Calculations on monoclinic Sr6Te3Se2S (C2/m, no. 12) with r2SCAN+rVV10 yield an rms atomic displacement of strontium per Cartesian direction at 298 K of 0.102 Å, an rms atomic displacement of tellurium per Cartesian direction at 298 K of 0.099 Å, an rms atomic displacement of selenium per Cartesian direction at 298 K of 0.098 Å and an rms atomic displacement of sulfur per Cartesian direction at 298 K of 0.102 Å.